Calculated properties

According to r2SCAN+rVV10, ScBaP [P4/nmm] has an absorption of a small sphere in water (400 to 700 nm) of 14 μm²/μm³ and an absorption of a small sphere in water (700 to 1350 nm) of 13 μm²/μm³.
According to r2SCAN, Al5SrBa4Ge [P-6m2] has a reflectance (450 nm) of 47 %, a reflectance (550 nm) of 52 %, a reflectance (633 nm) of 53 % and a reflectance (650 nm) of 53 %.